First-principles data

yttrium tungsten nitride (YWN3) (space group Pm, no. 6) / PBEsol (remark: doubtful) / directionally averaged lattice thermal conductivity κ_L at 300 K: 16.11 W/m·K / average κ_L at 300 K (isotopically pure): 16.17 W/m·K
rhodium tantalum oxide (RhTaO4) (space group I4_1md, no. 109) / PET-MAD-S 1.6 (machine-learned potential) / directionally averaged lattice thermal conductivity κ_L at 300 K: 15.49 W/m·K / in-plane (⊥ c) lattice thermal conductivity at 300 K: 14.27 W/m·K / κ_L,c(300 K): 17.94 W/m·K / average κ_L at 300 K (isotopically pure): 15.51 W/m·K